CaPd3Ga2 (P6/mmm); r2SCAN; unscreened plasma energy of the conduction electrons: 5.17 eV; lowest principal unscreened plasma frequency: 2.57 eV; lowest plasmon energy ħω_pl: 12.33 eV; quasi-static Q_LSPR (−ε_1/ε_2) at 633 nm: 0.76; solar absorptance α_s (opaque): 35 %; light transmittance τ_v of a 10 nm layer: 37 %
TiIr2 (C2/m); r2SCAN; unscreened plasma energy of the conduction electrons: 4.39 eV; lowest principal unscreened plasma frequency: 3.71 eV; solar absorptance α_s (opaque): 39 %; light transmittance τ_v of a 10 nm layer: 11 %; width of the photon-energy range with hyperbolic dispersion: 0.00 eV; mean imaginary part of the interband dielectric function from 800 to 2500 nm: 41
WRu4Al3 (I4/mmm); r2SCAN; unscreened plasma energy of the conduction electrons: 4.04 eV; lowest principal unscreened plasma frequency: 3.45 eV; solar absorptance α_s (opaque): 50 %; light transmittance τ_v of a 10 nm layer: 19 %; width of the photon-energy range with hyperbolic dispersion: 0.00 eV; mean imaginary part of the interband dielectric function from 800 to 2500 nm: 10
Y2MgCu (Cmcm); r2SCAN; unscreened plasma energy of the conduction electrons: 3.12 eV; lowest principal unscreened plasma frequency: 2.46 eV; lowest plasmon energy ħω_pl: 11.70 eV; quasi-static Q_LSPR (−ε_1/ε_2) at 633 nm: 0.18; solar absorptance α_s (opaque): 42 %; light transmittance τ_v of a 10 nm layer: 30 %
HfTi2NbN4 (P2/m); r2SCAN; unscreened plasma energy of the conduction electrons: 7.14 eV; lowest principal unscreened plasma frequency: 6.33 eV; lowest plasmon energy ħω_pl: 15.57 eV; quasi-static Q_LSPR (−ε_1/ε_2) at 633 nm: 3.6; solar absorptance α_s (opaque): 19 %; light transmittance τ_v of a 10 nm layer: 58 %
LuV2Al20 (Fd-3m); r2SCAN; unscreened plasma energy of the conduction electrons: 2.77 eV; lowest plasmon energy ħω_pl: 16.48 eV; quasi-static Q_LSPR (−ε_1/ε_2) at 633 nm: 0.42; solar absorptance α_s (opaque): 28 %; light transmittance τ_v of a 10 nm layer: 13 %; mean imaginary part of the interband dielectric function from 800 to 2500 nm: 92
LaHfTiIr2 (I-4m2); r2SCAN; unscreened plasma energy of the conduction electrons: 3.42 eV; lowest principal unscreened plasma frequency: 2.92 eV; lowest plasmon energy ħω_pl: 12.64 eV; quasi-static Q_LSPR (−ε_1/ε_2) at 633 nm: 0.12; solar absorptance α_s (opaque): 46 %; light transmittance τ_v of a 10 nm layer: 28 %
WMoNi2P4 (P-6m2); r2SCAN; unscreened plasma energy of the conduction electrons: 3.43 eV; lowest principal unscreened plasma frequency: 3.36 eV; lowest plasmon energy ħω_pl: 22.21 eV; solar absorptance α_s (opaque): 50 %; light transmittance τ_v of a 10 nm layer: 23 %; width of the photon-energy range with hyperbolic dispersion: 0.00 eV
Ni3Al7 (Im-3m); r2SCAN; unscreened plasma energy of the conduction electrons: 4.18 eV; lowest plasmon energy ħω_pl: 17.16 eV; solar absorptance α_s (opaque): 40 %; light transmittance τ_v of a 10 nm layer: 15 %; mean imaginary part of the interband dielectric function from 800 to 2500 nm: 37
ScPdAuGa (F-43m); r2SCAN; unscreened plasma energy of the conduction electrons: 5.70 eV; lowest plasmon energy ħω_pl: 12.90 eV; quasi-static Q_LSPR (−ε_1/ε_2) at 633 nm: 1.0; solar absorptance α_s (opaque): 36 %; light transmittance τ_v of a 10 nm layer: 48 %; mean imaginary part of the interband dielectric function from 800 to 2500 nm: 37
Mn3Ir (P6_3/mmc); r2SCAN; unscreened plasma energy of the conduction electrons: 3.71 eV; solar absorptance α_s (opaque): 41 %; light transmittance τ_v of a 10 nm layer: 19 %; mean imaginary part of the interband dielectric function from 800 to 2500 nm: 38
Zr3NiO (Cmcm); r2SCAN; unscreened plasma energy of the conduction electrons: 3.29 eV; lowest principal unscreened plasma frequency: 2.92 eV; lowest plasmon energy ħω_pl: 15.37 eV; quasi-static Q_LSPR (−ε_1/ε_2) at 633 nm: 0.08; solar absorptance α_s (opaque): 44 %; light transmittance τ_v of a 10 nm layer: 25 %
Hf2ZrIn (I4/mmm); r2SCAN; unscreened plasma energy of the conduction electrons: 3.52 eV; lowest principal unscreened plasma frequency: 2.09 eV; lowest plasmon energy ħω_pl: 16.05 eV; solar absorptance α_s (opaque): 42 %; light transmittance τ_v of a 10 nm layer: 20 %; width of the photon-energy range with hyperbolic dispersion: 0.00 eV
VMnAlC (P-3m1); r2SCAN; unscreened plasma energy of the conduction electrons: 3.41 eV; lowest principal unscreened plasma frequency: 2.06 eV; lowest plasmon energy ħω_pl: 13.39 eV; solar absorptance α_s (opaque): 49 %; light transmittance τ_v of a 10 nm layer: 24 %; width of the photon-energy range with hyperbolic dispersion: 0.00 eV
Pd6Au5In (Immm); r2SCAN; unscreened plasma energy of the conduction electrons: 5.90 eV; lowest principal unscreened plasma frequency: 5.62 eV; quasi-static Q_LSPR (−ε_1/ε_2) at 633 nm: 0.48; solar absorptance α_s (opaque): 35 %; light transmittance τ_v of a 10 nm layer: 27 %; width of the photon-energy range with hyperbolic dispersion: 0.00 eV
Ca2Pd4P3 (I-4m2); r2SCAN; unscreened plasma energy of the conduction electrons: 3.35 eV; lowest principal unscreened plasma frequency: 2.14 eV; quasi-static Q_LSPR (−ε_1/ε_2) at 633 nm: 0.06; solar absorptance α_s (opaque): 49 %; light transmittance τ_v of a 10 nm layer: 36 %; mean imaginary part of the interband dielectric function from 800 to 2500 nm: 23
TaNb2B6 (P6/mmm); r2SCAN; unscreened plasma energy of the conduction electrons: 8.49 eV; lowest principal unscreened plasma frequency: 8.39 eV; lowest plasmon energy ħω_pl: 23.46 eV; quasi-static Q_LSPR (−ε_1/ε_2) at 633 nm: 0.74; solar absorptance α_s (opaque): 24 %; light transmittance τ_v of a 10 nm layer: 23 %
WNiP8 (P-31c); r2SCAN; unscreened plasma energy of the conduction electrons: 1.77 eV; lowest principal unscreened plasma frequency: 1.61 eV; solar absorptance α_s (opaque): 47 %; light transmittance τ_v of a 10 nm layer: 20 %; width of the photon-energy range with hyperbolic dispersion: 0.00 eV; mean imaginary part of the interband dielectric function from 800 to 2500 nm: 28
Mg2Rh6N (Fm-3m); r2SCAN; unscreened plasma energy of the conduction electrons: 4.75 eV; lowest plasmon energy ħω_pl: 10.10 eV; quasi-static Q_LSPR (−ε_1/ε_2) at 633 nm: 1.1; solar absorptance α_s (opaque): 33 %; light transmittance τ_v of a 10 nm layer: 30 %; mean imaginary part of the interband dielectric function from 800 to 2500 nm: 53
Cu6AuZn2 (C2/m); r2SCAN; unscreened plasma energy of the conduction electrons: 8.45 eV; lowest principal unscreened plasma frequency: 8.24 eV; quasi-static Q_LSPR (−ε_1/ε_2) at 633 nm: 5.3; solar absorptance α_s (opaque): 17 %; light transmittance τ_v of a 10 nm layer: 53 %; width of the photon-energy range with hyperbolic dispersion: 0.00 eV
Zr2Pt2Zn15 (R-3m); r2SCAN; unscreened plasma energy of the conduction electrons: 3.41 eV; lowest principal unscreened plasma frequency: 3.29 eV; lowest plasmon energy ħω_pl: 13.86 eV; quasi-static Q_LSPR (−ε_1/ε_2) at 633 nm: 0.21; solar absorptance α_s (opaque): 39 %; light transmittance τ_v of a 10 nm layer: 28 %
Ti10GaSb6 (P-31m); r2SCAN; unscreened plasma energy of the conduction electrons: 2.08 eV; lowest principal unscreened plasma frequency: 1.68 eV; lowest plasmon energy ħω_pl: 17.77 eV; solar absorptance α_s (opaque): 46 %; light transmittance τ_v of a 10 nm layer: 30 %; width of the photon-energy range with hyperbolic dispersion: 0.00 eV
AuIn (Pnma); r2SCAN; unscreened plasma energy of the conduction electrons: 6.96 eV; lowest principal unscreened plasma frequency: 6.10 eV; lowest plasmon energy ħω_pl: 10.43 eV; quasi-static Q_LSPR (−ε_1/ε_2) at 633 nm: 1.2; solar absorptance α_s (opaque): 20 %; light transmittance τ_v of a 10 nm layer: 17 %
La3PdAu2 (Cmmm); r2SCAN; unscreened plasma energy of the conduction electrons: 4.39 eV; lowest principal unscreened plasma frequency: 4.30 eV; lowest plasmon energy ħω_pl: 10.46 eV; quasi-static Q_LSPR (−ε_1/ε_2) at 633 nm: 0.03; solar absorptance α_s (opaque): 42 %; light transmittance τ_v of a 10 nm layer: 32 %
Mg2In8Bi (P4/mmm); r2SCAN; unscreened plasma energy of the conduction electrons: 6.72 eV; lowest principal unscreened plasma frequency: 6.63 eV; lowest plasmon energy ħω_pl: 11.22 eV; quasi-static Q_LSPR (−ε_1/ε_2) at 633 nm: 1.7; solar absorptance α_s (opaque): 14 %; light transmittance τ_v of a 10 nm layer: 14 %
Sc6Ge2TeS3 (C2/m); r2SCAN; unscreened plasma energy of the conduction electrons: 3.38 eV; lowest principal unscreened plasma frequency: 2.60 eV; lowest plasmon energy ħω_pl: 17.72 eV; solar absorptance α_s (opaque): 57 %; light transmittance τ_v of a 10 nm layer: 37 %; width of the photon-energy range with hyperbolic dispersion: 0.06 eV
La2Zn4InGa3 (P-4m2); r2SCAN; unscreened plasma energy of the conduction electrons: 4.83 eV; lowest principal unscreened plasma frequency: 3.61 eV; lowest plasmon energy ħω_pl: 13.08 eV; solar absorptance α_s (opaque): 40 %; light transmittance τ_v of a 10 nm layer: 19 %; width of the photon-energy range with hyperbolic dispersion: 0.00 eV
Pd5AuBi (P4/mmm); r2SCAN; unscreened plasma energy of the conduction electrons: 5.44 eV; lowest principal unscreened plasma frequency: 5.14 eV; lowest plasmon energy ħω_pl: 21.88 eV; quasi-static Q_LSPR (−ε_1/ε_2) at 633 nm: 0.50; solar absorptance α_s (opaque): 34 %; light transmittance τ_v of a 10 nm layer: 26 %
Ca2PdAl7 (P-4m2); r2SCAN; unscreened plasma energy of the conduction electrons: 4.33 eV; lowest principal unscreened plasma frequency: 2.32 eV; lowest plasmon energy ħω_pl: 13.59 eV; quasi-static Q_LSPR (−ε_1/ε_2) at 633 nm: 0.01; solar absorptance α_s (opaque): 39 %; light transmittance τ_v of a 10 nm layer: 16 %
Nb4GaC2S (P-6m2); r2SCAN; unscreened plasma energy of the conduction electrons: 4.50 eV; lowest principal unscreened plasma frequency: 1.83 eV; lowest plasmon energy ħω_pl: 21.56 eV; quasi-static Q_LSPR (−ε_1/ε_2) at 633 nm: 0.09; solar absorptance α_s (opaque): 40 %; light transmittance τ_v of a 10 nm layer: 28 %
MgRh6Sb4 (P-6m2); r2SCAN; unscreened plasma energy of the conduction electrons: 2.96 eV; lowest principal unscreened plasma frequency: 2.80 eV; lowest plasmon energy ħω_pl: 19.35 eV; solar absorptance α_s (opaque): 48 %; light transmittance τ_v of a 10 nm layer: 25 %; width of the photon-energy range with hyperbolic dispersion: 0.00 eV
CoPtSe4 (C2/m); r2SCAN+rVV10; unscreened plasma energy of the conduction electrons: 3.56 eV; lowest principal unscreened plasma frequency: 2.70 eV; lowest plasmon energy ħω_pl: 21.59 eV; solar absorptance α_s (opaque): 48 %; light transmittance τ_v of a 10 nm layer: 22 %; width of the photon-energy range with hyperbolic dispersion: 0.00 eV